Crystal & Theory & Remark & Result \\
\hline
Nb(110)/PtCoO$_2$(01−12) & r2SCAN+rVV10 & - & spacing 1.63 Å \\
Cu(001)/diamond-structured C(111) & r2SCAN+rVV10 & - & spacing 1.95 Å \\
Rh(111)/Sr$_2$TiO$_4$(001) & r2SCAN+rVV10 & - & spacing 2.40 Å \\
Mo(110) on ZrO2(−111) (baddeleyite structure) & r2SCAN+rVV10 & - & spacing 1.49 Å \\
Al$_3$Sc(111)/TiO2-terminated SrTiO$_3$(001) & r2SCAN+rVV10 & - & spacing 1.57 Å \\
Be(0001)/Pd-terminated PdCoO$_2$(0001) & r2SCAN+rVV10 & - & spacing 1.83 Å \\
CuPd(110) on CaCO3(10−14) (calcite structure) & r2SCAN+rVV10 & - & spacing 2.32 Å \\
Pt3Sn(111) on MgF2(101) (rutile structure) & r2SCAN+rVV10 & - & spacing 2.49 Å \\
Al(111) on ZrO2(100) (polar orthorhombic hafnia structure) & r2SCAN+rVV10 & - & spacing 1.76 Å \\
RuAl(110)/polar orthorhombic hafnia-structured ZrO$_2$(210) & r2SCAN+rVV10 & - & spacing 1.70 Å \\
CuAu(101)/KCl(001) & r2SCAN+rVV10 & - & spacing 2.79 Å \\
Cu(111)/polar orthorhombic hafnia-structured HfO$_2$(100) & r2SCAN+rVV10 & - & spacing 1.73 Å \\
Y(0001)/LiF(001) & r2SCAN+rVV10 & - & spacing 2.68 Å \\
Rh(111) on Ta3N5(011) (pseudobrookite structure) & r2SCAN+rVV10 & - & spacing 1.31 Å \\
Nb(110)/KTaO$_3$(110) & r2SCAN+rVV10 & - & spacing 1.37 Å \\
Rh(001)/Ti$_2$N(111) & r2SCAN+rVV10 & - & spacing 1.97 Å \\
Re(0001)/α-cristobalite-structured SiO$_2$(001) & r2SCAN+rVV10 & the interface didn't stay intact & spacing 1.27 Å \\
Cd(0001)/RuO$_2$(110) & r2SCAN+rVV10 & - & spacing 1.42 Å \\
V(110)/YOF(0001) & r2SCAN+rVV10 & - & spacing 2.21 Å \\
In(101)/corundum-structured Al$_2$O$_3$(01−12) & r2SCAN+rVV10 & - & spacing 2.47 Å \\
NbN(100)/1L-GeS junction & r2SCAN+rVV10 & the sheet didn't stay whole & spacing 2.61 Å; work function of the contact 3.21 eV; change of vacuum level on adding the sheet 0.643 eV \\
Cu(001)/Sr$_2$TiO$_4$(001) & r2SCAN+rVV10 & - & spacing 2.42 Å \\
Au(111)/Al$_2$SiO$_5$(101) & r2SCAN+rVV10 & - & spacing 2.18 Å \\
CoAl(110) on MgO(001) (rock salt structure) & r2SCAN+rVV10 & - & spacing 2.62 Å \\
NiAl(110)/Ca-terminated CaZrO$_3$(010) & r2SCAN+rVV10 & - & spacing 2.47 Å \\
V(110)/YTaO$_4$(010) & r2SCAN+rVV10 & - & spacing 1.45 Å \\